First-principles data

Sr3Rh2Ga2 (Pbcm) by r2SCAN meta-GGA → N_4d(EF) of Sr in states/(eV·Sr atom) 0.28, N_4d(EF) of Rh in states/(eV·Rh atom) 0.32, N_4s(EF) of Ga in states/(eV·Ga atom) 0.026, N_4p(EF) of Ga in states/(eV·Ga atom) 0.60